Computed values

compound; symmetry; method; result
Ca6Mg5Al2Si11O36; P1; DFT-r2SCAN; formation energy from the elements -3.21 eV per atom
film of gold(100) on yttrium orthosilicate (10-1); -; r²SCAN+rVV10; "shortest distance across the interface 2.28 angstrom; interface dipole 0.263 eV"
Fe2IrPt; Cmmm; DFT-r2SCAN; calculated fundamental gap including spin–orbit effects 0.00 eV
V2CS2; P-3m1; r²SCAN+rVV10; calculated energy band gap of an isolated layer 0.00 eV